DFT results

According to r2SCAN, Eu$_2$IrGa$_3$ (#194) has a root-mean-square displacement of europium along the c axis at 298 K of 0.087 Å, a Eu RMS displacement ⊥ c at 298 K of 0.091 Å, a root-mean-square displacement of iridium along the c axis at 298 K of 0.063 Å, an Ir RMS displacement ⊥ c at 298 K of 0.084 Å, a root-mean-square displacement of gallium along the c axis at 298 K of 0.079 Å and a Ga RMS displacement ⊥ c at 298 K of 0.091 Å. According to r2SCAN, scheelite-type CaMoO4 (I41/a) has a root-mean-square displacement of calcium along the c axis at 298 K of 0.084 Å, a Ca RMS displacement ⊥ c at 298 K of 0.086 Å, a root-mean-square displacement of molybdenum along the c axis at 298 K of 0.085 Å, a Mo RMS displacement ⊥ c at 298 K of 0.070 Å, a root-mean-square displacement of oxygen along the c axis at 298 K of 0.098 Å and an O RMS displacement ⊥ c at 298 K of 0.096 Å. At the r2SCAN level, SrTa$_4$O$_{11}$ (#182) shows a root-mean-square displacement of strontium along the c axis at 298 K of 0.071 Å, a Sr RMS displacement ⊥ c at 298 K of 0.077 Å, a root-mean-square displacement of tantalum along the c axis at 298 K of 0.053 Å, a Ta RMS displacement ⊥ c at 298 K of 0.072 Å, a root-mean-square displacement of oxygen along the c axis at 298 K of 0.076 Å and an O RMS displacement ⊥ c at 298 K of 0.087 Å. According to r2SCAN, caesium phosphate (#62) has an rms displacement of O along the a axis at 298 K of 0.146 Å, a r.m.s. amplitude of vibration of oxygen parallel to the b axis at 298 K of 0.159 Å and a root-mean-square displacement of oxygen along the c axis at 298 K of 0.166 Å.